Simulation summary

At the HSE06 level, Sc on Mg's site next to Ti on Mg's site in MgO (Fm-3m) shows a magnetic moment (q = +3) of 0 μ_B, a magnetic moment (q = +2) of 1 μ_B, a magnetic moment (q = +1) of 2 μ_B and a magnetic moment (q = 0) of 3 μ_B.